Calculated properties

With r2SCAN+U+rVV10, we obtain for the (001) surface of low-temperature V3O5 a γ_surf of 1.4 J/m^2.
With r2SCAN+U, we obtain for Li2CrO3 in Cmc21, orthorhombic a magnetic moment per atom of 0.3 μB/atom.
With optPBE-vdW, we obtain for fluorite-type NiSi2 (+2.25% biaxial strain in the (110) plane, other dimensions held) a softest optical mode frequency at q = 0 (negative if unstable) of 249.2 cm^-1.
With r2SCAN+U, we obtain for CaFe2CmO6 in P-1, triclinic a calculated smallest direct gap of 0.26 eV and a calculated band gap including spin-orbit coupling of 0.05 eV.
With HISS+SOC, we obtain for Ge5SSeTe3 in Cm, monoclinic (-1% biaxial strain in the (001) plane) a calculated VBM–CBM gap of 0.7 eV.
With r2SCAN, we obtain for Rb4NpPu3O12 in Immm, orthorhombic an energy above hull (E_hull) of 49 meV/atom, a cohesive energy (E_coh) of 5.39 eV per atom, a mass density of 7.71 g/cm^3 and an E_form (SOC) of -2.886 eV per atom.
With r2SCAN with HSE06 band edges, we obtain for F(O) in CaGe2O5 in Pbam, orthorhombic (site 4f at 0 0.5 0.29) (remark: further charges may be stable) a no. of unpaired e⁻ (charge +1) of 0.00 and a no. of unpaired e⁻ (charge 0) of 1.
With SevenNet-0 (machine-learned potential), we obtain for CuMoF6 in R-3, rhombohedral (remark: doubtful: it relaxed to a cell whose proportions differ from the given one's by over 8%) a softest optical mode frequency at q = 0 (negative if unstable) of -107.0 cm^-1.
Calculations on AgNiGaF6 in P-31c, trigonal with r2SCAN+U shifted to the HSE06 gap yield a long-wavelength limit of the optical refractive index n_∞ of 1.51, a high-frequency dielectric constant ε_∞ of 2.27, a real part of the complex refractive index at 589 nm of 1.52, an optical anisotropy Δn in the long-wavelength limit of 0.013, a birefringence value (Δn) at λ = 589 nm of 0.013 and an Abbe coefficient of 65.
With r2SCAN, we obtain for Sc4CoGe8 in Pmm2, orthorhombic a mean Bader charge on scandium atoms of 1.53 e, a mean Bader charge on cobalt atoms of -0.63 e and a mean Bader charge on germanium atoms of -0.69 e.
Calculations on Ca3Pd2In3Ge in P-62m, hexagonal with r2SCAN yield a K_0 of 60 GPa.
Calculations on Li2CdGeO4 in Pmn21 with r2SCAN yield a highest linear electro-optical (Pockels) coefficient of 1.59 pm/V, a maximum n³r of 9.68 pm/V and a maximum electro-optic figure of merit n³r/ε (ε along the field) of 1.25 pm/V.
Calculations on Ba2Pt2InSn3 in Cm, monoclinic with r2SCAN yield a modulus of rigidity (G) of 24.3 GPa, a Young's modulus E of 63.9 GPa, a lateral contraction ratio ν of 0.31, a mass density of 8.59 g/cm^3, a modulus of hydrostatic compression of 54.6 GPa and a universal anisotropy index (5G_V/G_R + K_V/K_R − 6) of 1.0.
Calculations on BaCaSc2F10 in I4/mmm, tetragonal with r2SCAN yield an energy above hull (E_hull) of 2 meV/atom, a cohesive energy (E_coh) of 5.76 eV per atom and a mass density of 4.38 g/cm^3.
Calculations on double perovskite Sr2ZnUO6 with HSE06 yield a calculated VBM–CBM gap of 3.7 eV.
Calculations on Ce6B2C3Br3 in P2/m, monoclinic with r2SCAN yield a bare intraband plasma frequency ħω_p of 1.08 eV, an unscreened plasma energy (minimum over polarisation directions) of 0.43 eV, an energy of the lowest-lying plasmon of 10.81 eV, a solar absorptivity of the opaque material of 64 %, a luminous transmittance of a 10 nm thick film of 51 % and a hyperbolic bandwidth of 0.00 eV.
Calculations on TiAl3-type Pd3In in I4/mmm (+1% biaxial strain in the (110) plane) with r2SCAN yield a DOS near E_F (about ±0.2 eV) of 0.377 states/eV per atom, an average v_F of 7.027 10⁵ m/s, an energy difference ΔE with respect to the unstrained lattice of 2.066 meV/atom and a ⟨σ_∥⟩ (tension positive) of 2.024 GPa.
Calculations on Y3Ni2In3 in P-62m, hexagonal with r2SCAN yield a ΔE_f of -0.5 eV per atom.
Calculations on Sr2MgGa7 in P-4m2 with r2SCAN yield a ΔE_f of -0.5 eV per atom.
With r2SCAN+rVV10, we obtain for Mo2Se3S in P3m1, trigonal (at 300 K) a lattice thermal conductivity κ_L in the a direction of 58 W m-1 K-1, a κ_lat (b axis) of 58 W m-1 K-1 and a lattice thermal conductivity along the c axis of 1.6 W m-1 K-1.
With r2SCAN+rVV10, we obtain for Y6Te5Se in C2/m, monoclinic a reflectance trough wavelength of 460 nm and a minimum reflectance of the dip of 15 %.
Calculations on NiCuZn2 in P4/mmm, tetragonal with r2SCAN yield a ρ(300 K) of 5 μΩ·cm.
Calculations on Ga4SiO8 in C2/m, monoclinic with PBEsol yield a total (electronic + ionic) dielectric constant of 11.
Calculations on the (331) surface of CdPo in F-43m, cubic with r2SCAN+rVV10 yield a γ_surf of 0.4 J/m^2.
With r2SCAN, we obtain for NbPd5Pt6 in Immm a real relative permittivity (n² − k²) at 633 nm of -14 and an imaginary part of the dielectric constant at a wavelength of 633 nm of 31.
With r2SCAN, we obtain for Sr3PdGa3Ge2 in P-62m, hexagonal a shortest Pd–Ga bond length of 2.81 Å, a shortest Ga–Ge bond length of 2.88 Å and a shortest Sr–Pd bond length of 3.03 Å.
With HISS+SOC, we obtain for TiBi4 in Ibam, orthorhombic a calculated VBM–CBM gap of 0.0 eV.
Calculations on C14H13BrClN3O3 in P-1 with r2SCAN+rVV10 yield a ΔE_f of -0.2 eV per atom.
With r2SCAN+rVV10, we obtain for VNi in P2/m, monoclinic an average volume per atom of 12 Å³/atom.
Calculations on Pt9Ga2Sn in P4/mmm, tetragonal with r2SCAN yield an orbital-resolved DOS at E_F for Pt 5d (eV⁻¹ per Pt atom) of 0.67, an orbital-resolved DOS at E_F for Ga 4s (eV⁻¹ per Ga atom) of 0.005, an orbital-resolved DOS at E_F for Ga 4p (eV⁻¹ per Ga atom) of 0.010, an orbital-resolved DOS at E_F for Sn 5s (eV⁻¹ per Sn atom) of 0.002 and an orbital-resolved DOS at E_F for Sn 5p (eV⁻¹ per Sn atom) of 0.014.
With LDA, we obtain for AgCuCl6 in R-3, rhombohedral (at 4.5 GPa) a DOS near E_F (about ±0.2 eV) of 1.037 states/eV per atom.
Calculations on Ba3SrAg4Se6 in Cm, monoclinic (-0.5% biaxial strain in the (100) plane) with HSE06 yield an average volume per atom of 28 Å³/atom.